r2SCAN gives La6GeN4 [Cmcm] a principal EFG component V_zz at the Ge site of 4.86 ×10²¹ V/m², an asymmetry parameter η of the Ge EFG tensor of 0.55, an absolute value of the nuclear quadrupole coupling constant of germanium of 23.0 MHz and a highest pure quadrupole resonance frequency of germanium of 3.74 MHz. r2SCAN gives Ca2AgOsO6 [R3] a principal EFG component V_zz at the Ag site of 7.55 ×10²¹ V/m² and an asymmetry parameter η of the Ag EFG tensor of 0.00. r2SCAN predicts that MgAgAl3 [P21/m] has a principal EFG component V_zz at the Mg site of 1.06 ×10²¹ V/m², an asymmetry parameter η of the Mg EFG tensor of 0.90, an absolute value of the nuclear quadrupole coupling constant of magnesium of 5.11 MHz, a highest pure quadrupole resonance frequency of magnesium of 1.37 MHz, a principal EFG component V_zz at the Ag site of -1.29 ×10²¹ V/m² and an asymmetry parameter η of the Ag EFG tensor of 0.47. r2SCAN gives Pd7In2Ga2 [P-1] a principal EFG component V_zz at the In site of 10.3 ×10²¹ V/m², an asymmetry parameter η of the In EFG tensor of 0.91, an absolute value of the nuclear quadrupole coupling constant of indium of 192 MHz, a highest pure quadrupole resonance frequency of indium of 29.8 MHz, a principal EFG component V_zz at the Ga site of 2.65 ×10²¹ V/m² and an asymmetry parameter η of the Ga EFG tensor of 0.89. r²SCAN+rVV10 gives Na3ScPu2Se6 [C2/m] a principal EFG component V_zz at the Sc site of -0.192 ×10²¹ V/m², an asymmetry parameter η of the Sc EFG tensor of 0.40, an absolute value of the nuclear quadrupole coupling constant of scandium of 1.02 MHz and a highest pure quadrupole resonance frequency of scandium of 0.215 MHz. r2SCAN predicts that AgCuP2S6 [C2/c] has a principal EFG component V_zz at the Ag site of -7.46 ×10²¹ V/m², an asymmetry parameter η of the Ag EFG tensor of 0.37, a principal EFG component V_zz at the Cu site of -2.47 ×10²¹ V/m², an asymmetry parameter η of the Cu EFG tensor of 0.13, an absolute value of the nuclear quadrupole coupling constant of copper of 13.1 MHz and a highest pure quadrupole resonance frequency of copper of 6.58 MHz. r²SCAN+rVV10 predicts that PdRe2O8 [P-3] has a principal EFG component V_zz at the Re site of -3.26 ×10²¹ V/m², an asymmetry parameter η of the Re EFG tensor of 0.00, an absolute value of the nuclear quadrupole coupling constant of rhenium of 153 MHz and a highest pure quadrupole resonance frequency of rhenium of 45.9 MHz. r2SCAN gives Mg8Rh2Pd [C2/m] a principal EFG component V_zz at the Rh site of -0.80 ×10²¹ V/m², an asymmetry parameter η of the Rh EFG tensor of 0.78, a principal EFG component V_zz at the Pd site of 1.81 ×10²¹ V/m², an asymmetry parameter η of the Pd EFG tensor of 0.88, an absolute value of the nuclear quadrupole coupling constant of palladium of 28.8 MHz and a highest pure quadrupole resonance frequency of palladium of 7.77 MHz. r2SCAN predicts that Ca3Ni2Sn3 [Cmcm] has a principal EFG component V_zz at the Ni site of 1.85 ×10²¹ V/m², an asymmetry parameter η of the Ni EFG tensor of 0.14, an absolute value of the nuclear quadrupole coupling constant of nickel of 7.24 MHz and a highest pure quadrupole resonance frequency of nickel of 3.63 MHz. r2SCAN gives barium cerate (BaCeO3) [Pnma] a principal EFG component V_zz at the Ba site of -8.00 ×10²¹ V/m², an asymmetry parameter η of the Ba EFG tensor of 0.01, an absolute value of the nuclear quadrupole coupling constant of barium of 45.7 MHz, a highest pure quadrupole resonance frequency of barium of 22.8 MHz, a principal EFG component V_zz at the Ce site of 3.22 ×10²¹ V/m² and an asymmetry parameter η of the Ce EFG tensor of 0.95. r2SCAN gives Mg6Sn2Ge [Immm] a principal EFG component V_zz at the Sn site of -1.69 ×10²¹ V/m², an asymmetry parameter η of the Sn EFG tensor of 0.16, a principal EFG component V_zz at the Ge site of 2.17 ×10²¹ V/m², an asymmetry parameter η of the Ge EFG tensor of 0.12, an absolute value of the nuclear quadrupole coupling constant of germanium of 10.3 MHz and a highest pure quadrupole resonance frequency of germanium of 1.71 MHz. r2SCAN gives Fe6Al2B [Fm-3m] a principal EFG component V_zz at the Fe site of -5.48 ×10²¹ V/m², an asymmetry parameter η of the Fe EFG tensor of 0.00, a principal EFG component V_zz at the Al site of 0.00 ×10²¹ V/m² and a principal EFG component V_zz at the B site of 0.00 ×10²¹ V/m². r²SCAN+rVV10 gives Cs2LiRhBr6 [P-3m1] a principal EFG component V_zz at the Cs site of 4.53 ×10²¹ V/m², an asymmetry parameter η of the Cs EFG tensor of 0.00, an absolute value of the nuclear quadrupole coupling constant of cesium of 0.375 MHz, a highest pure quadrupole resonance frequency of cesium of 0.080 MHz, a principal EFG component V_zz at the Li site of 0.022 ×10²¹ V/m² and an asymmetry parameter η of the Li EFG tensor of 0.00. r2SCAN predicts that Y2Ti4Si3N3 [C2/c] has a principal EFG component V_zz at the Y site of 1.30 ×10²¹ V/m² and an asymmetry parameter η of the Y EFG tensor of 0.70. r2SCAN gives RaBiAtO6 [P312] a principal EFG component V_zz at the Ra site of -12.2 ×10²¹ V/m², an asymmetry parameter η of the Ra EFG tensor of 0.00, a principal EFG component V_zz at the Bi site of 10.2 ×10²¹ V/m², an asymmetry parameter η of the Bi EFG tensor of 0.00, an absolute value of the nuclear quadrupole coupling constant of bismuth of 105 MHz and a highest pure quadrupole resonance frequency of bismuth of 17.4 MHz. r2SCAN gives FePt4 [C2] a principal EFG component V_zz at the Fe site of 1.62 ×10²¹ V/m² and an asymmetry parameter η of the Fe EFG tensor of 0.82.